Simulation summary

r2SCAN gives AlPS4 (space group I-4) an electron effective mass in the ab plane of 1.2 m₀ and a m<sub>e</sub>* along c of 0.57 m₀.
r2SCAN+rVV10 predicts that Rb2AgPSe4 (space group P-1) has an energy above the convex hull of 2 meV/atom, a cohesive energy per atom of 3.16 eV per atom and a mass per unit volume of 4.34 g/cm3.
r2SCAN gives Cr<sub>4</sub>AlGeC<sub>2</sub> (space group P-6m2, no. 187) a nearest-neighbour Cr–C distance of 1.99 Å, a nearest-neighbour Cr–Ge distance of 2.58 Å and a nearest-neighbour Cr–Al distance of 2.68 Å.
r2SCAN+U gives Sr<sub>3</sub>CoTi<sub>2</sub>O<sub>9</sub> (space group P-3m1, no. 164) an average on-site force constant of Sr of 108 N/m, an average on-site force constant of Co of 459 N/m, an average on-site force constant of Ti of 297 N/m and an average on-site force constant of O of 176 N/m.
PBEsol+DMFT at 600 K with a fixed double counting gives Fe<sub>5</sub>Co<sub>6</sub>Ge (space group Immm, no. 71) a magnetic-ion contribution to the states at the poorer edge of the DMFT gap (0 if there is no gap or a wide band sets it) of 0.00 % and an average long-lived magnetic moment of the Fe atoms from DMFT of 2.50 Bohr magnetons.
r2SCAN predicts that LiScSi2O6 (space group C2/c) has a c-axis hole mass m<sub>h</sub>,c of 3.0 m₀, an effective mass of holes in the b direction of 3.0 m₀ and a m<sub>h</sub>* normal to the bc plane of 19 m₀.
r2SCAN gives Ti<sub>4</sub>RuRh<sub>3</sub> (space group P4/mmm, no. 123) a cell volume per atom of 15 Å^3/atom.
r2SCAN predicts that Ca<sub>2</sub>MnCrN<sub>4</sub> (space group Pmmn, no. 59) (remark: has imaginary modes) has a most negative phonon frequency of -48 cm⁻¹.
HSE06 gives Zr<sub>Si</sub> in non-crystalline SiO<sub>2</sub> (⟨…⟩ over sites) (remark: this method missed its lab check; a learned potential made the glass; HSE06 spreads holes too much in silica; only 1 of 6 sites gave a value) a vertical transition level (0 → -1) relative to the valence band maximum of 8.28 eV and a vertical CTL (0 → -1) depth from the CBM of -0.83 eV.
r2SCAN gives Ta<sub>2</sub>VRh<sub>9</sub> (space group P4/mmm, no. 123) a Fermi-level density of states g(E<sub>F</sub>) in the presence of SOC of 0.48 per eV per atom and a cohesive energy with SOC of 6.15 eV per atom.
HSE06 gives Na3Ce2TiSe6 (space group C2/m) a calculated bandgap energy of 2.0 eV.
r2SCAN predicts that ScRhIrZn (space group Pmmm, no. 47) has a R(450 nm) of 51 %, a R(550 nm) of 51 %, a R(633 nm) of 49 % and a R(650 nm) of 49 %.